First-principles data

1. Pb2SnS2Te(10-10) in P-3m1, no. 164, thickness t = 14.8 Å: HSE computed band gap E_g 1.43 eV
2. 1L GaSe in contact with W(110): r²SCAN+rVV10 with HSE06 band edges (remark: the sheet didn't stay whole; this method failed a lab check: a barrier's change between two contacts, against spectra) Schottky barrier height for electrons 1.32 eV, Schottky barrier height for holes 1.66 eV
3. LuPt2Si2(001) in P4/nmm, no. 129, terminated by Lu over Si: r²SCAN WF 2.67 eV
4. K3Tl3SnO8 in R-3m, no. 166: r²SCAN shortest Sn–O bond length 2.11 Å, shortest Tl–O bond length 2.27 Å, shortest K–O bond length 2.73 Å